Calculated properties

HSE06 run on monoclinic Na3Rh2VS6 (C2/m, monoclinic) finished: calculated VBM–CBM gap = 2.07 eV